First-principles data

| Formula | Space group | Functional | Result |
|---|---|---|---|
| Al2GaPAs2 | Imm2 | PBE+D3(BJ) | cell volume V (Z = 2) 263.1 Å³; volume per atom 21.93 Å³ |
| ScRuAl | I4mm | r2SCAN | unit-cell volume (6 atoms) 98.16 Å³ |
| RbLiBe2H6 | C2 | r2SCAN | unit-cell volume 238.4 Å³; number of formula units Z 2 |
| ScCuSe2 | P-3m1 | HSE06 | cell volume 78.03 Å³; number of formula units Z 1 |
| theta-Al2O3 | C2/m | PW91 | unit-cell volume (20 atoms) 193.8 Å³ |
| RuNi3Si8 | Cmmm | GFN1-xTB (tight binding) | unit cell volume 365.0 Å³; number of formula units Z 2 |
| rhombohedral B4C | - | RPBE | unit cell volume (hexagonal axes, Z = 9) 339.8 Å³ |
| CsRb3C4O4 | Amm2 | MS-B86bl | unit cell volume (24 atoms) 509.7 Å³ |
| MnSn2TaO8 | Immm | r2SCAN | unit cell volume (48 atoms) 561.0 Å³ |
| CoPt3Si8 | R-3m | SCAN | volume of the conventional unit cell (hexagonal axes, 36 atoms) 532.8 Å³ |
| CsUO2(PO4) | P4/nmm | PBE | conventional cell volume (18 atoms) 378.0 Å³ |
| Sc6GeP2S3 | C2/m | r2SCAN | unit cell volume (Z = 2) 448.6 Å³ |
| Li2CuSb | Fm-3m | PBE | unit cell volume 257.7 Å³; number of formula units Z 4 |
| CdCu2SiSe4 | I-42m | BEEF-vdW | conventional cell volume 379.3 Å³; number of atoms in the cell 16 |
| MgZr2N | R-3m | r2SCAN | unit-cell volume (hexagonal axes, 12 atoms) 216.5 Å³ |
| PdAgC2 | P63/mmc | MS1 | cell volume 100.6 Å³; number of atoms in the cell 8; volume per atom 12.58 Å³ |